{"compound": "tetragonal Co3SiAl2", "space_group": "P4/mmm, tetragonal", "method": "HSE12", "remark": "doubtful", "softest optical mode frequency at q = 0 (negative if unstable) [cm^-1]": 141.0}
{"compound": "monoclinic CuSnF6", "space_group": "C2/c, monoclinic", "system": "300 K", "method": "r²SCAN", "κL [W/m-K]": 2.9, "κ_lat without phonon-isotope scattering [W/m-K]": 2.9, "κL at 100 nm grain size [W/m-K]": 2.4, "lattice thermal diffusivity αL [mm²/s]": 1.1, "CV [MJ/(m³ K)]": 2.71, "anharmonic phonon linewidth as a percentage of phonon frequency (weighted by heat capacity)": 3.7}
{"compound": "orthorhombic Sr3As4", "space_group": "Fdd2, orthorhombic", "system": "(0 1 0) surface, outermost layer SrAs, subsurface SrAs2", "method": "r2SCAN+rVV10", "azimuthally averaged tensile surface stress [N/m]": 0.7}
{"compound": "cubic Mo3Si (111)/hexagonal InGaO3 (0001)", "method": "r2SCAN+rVV10", "remark": "this method failed a lab check: work of separation", "ideal work of separation [J m⁻²]": 2.37}